Simulation summary

With PBEsol, we obtain for Nb1 Ti2 Zn1 (I4/mmm) a cell volume of 127.1 Å³, a number of atoms in the cell of 8 and a volume per atom of 15.89 Å³.

With HISS, we obtain for InGa5N5Sb (P3m1) a cell volume of 175.2 Å³ and a number of atoms in the cell of 12.

With MACE-MPA-0 (machine-learned potential), we obtain for O2 Pb1 Sr1 (P4/mmm) a cell volume of 72.14 Å³ and a number of formula units Z of 1.

With r2SCAN+rVV10, we obtain for Cs1 Se4 Y1 (P4/nbm) a cell volume (12 atoms) of 350.2 Å³ and a volume per atom of 29.18 Å³.

Calculations on Ta1 Te4 Zr1 (P-3m1) with r2SCAN+rVV10 yield a cell volume of 173.9 Å³, a number of formula units Z of 1 and a volume per atom of 28.99 Å³.

Calculations on Ga3 Nb1 Ti4 (I4/mmm) with r2SCAN yield a cell volume of 255.4 Å³, a number of formula units Z of 2 and a volume per atom of 15.96 Å³.

With HSE06, we obtain for Ba2 Br2 Fe2 O1 Se2 (I4/mmm) a cell volume (Z = 2) of 429.8 Å³.

Calculations on Al1 Co7 (Fm-3m) with r2SCAN yield a cell volume of 355.5 Å³ and a number of formula units Z of 4.